Simulation summary

crystal & symmetry & theory & remark & result & experimental value \\
\hline
Cr$_{3}$KS$_{5}$ & P2$_{1}$/m, #11 & r2SCAN & - & largest site-resolved magnetic moment 2.75 Bohr magnetons; magnetic polarization J 0.20 T; energy change from FM to the most stable non-FM ordering -8 meV per magnetic atom & - \\
MoNiRbF$_{6}$ & F-43m, #216 & r2SCAN & - & largest site-resolved magnetic moment 1.75 Bohr magnetons; magnetic polarization J 0.43 T; energy change from FM to the most stable non-FM ordering 11 meV per magnetic atom & - \\
FeCdOCl$_{3}$ & P2/m, #10 & r2SCAN+U & - & largest site-resolved magnetic moment 3.56 Bohr magnetons; magnetic polarization J 0.00 T; energy change from FM to the most stable non-FM ordering -338 meV per magnetic atom & - \\
alpha-cobaltous sulfate & - & r2SCAN+U & - & largest site-resolved magnetic moment 2.62 Bohr magnetons; magnetic polarization J 0.00 T; energy change from FM to the most stable non-FM ordering -7 meV per magnetic atom & ordered moment = 3.3 μB (α, for Co, 4.2 K) \\
FeKAsO$_{4}$ & R-3, #148 & r2SCAN+U & - & largest site-resolved magnetic moment 3.47 Bohr magnetons; magnetic polarization J 0.00 T; energy change from FM to the most stable non-FM ordering -5 meV per magnetic atom & - \\
Sr2CoN2 & I4/mmm & r2SCAN & - & largest site-resolved magnetic moment 2.06 Bohr magnetons; magnetic polarization J 0.00 T; energy change from FM to the most stable non-FM ordering -11 meV per magnetic atom & - \\
ReNaO$_{3}$ & P2$_{1}$/c, #14 & r2SCAN & the magnetic order is undecided & largest site-resolved magnetic moment 0.18 Bohr magnetons; magnetic polarization J 0.10 T; absolute value of the spin polarization at E$_{F}$ 49 %; energy change from FM to the most stable non-FM ordering 0.0 meV per magnetic atom & - \\
Mn$_{4}$NaO$_{8}$ & P4$_{2}$/m, #84 & HSE06 & - & largest site-resolved magnetic moment 3.25 Bohr magnetons; magnetic polarization J 0.00 T; energy change from FM to the most stable non-FM ordering -27 meV per magnetic atom & - \\